DFT results

CrSbTi in Pnma, no. 62 was studied in DFT (r2SCAN), where its mean Bader charge (Ti) equals 1.17 e, its mean Bader charge (Cr) equals 0.37 e and its mean Bader charge (Sb) equals -1.54 e.
Al3Ba4Ga2 in C2/m, no. 12 was studied in DFT (r2SCAN), where its resistivity times mean free path along worst axis equals 40.7 ×10⁻¹⁶ Ω m² and its spin polarisation of current equals -3 %.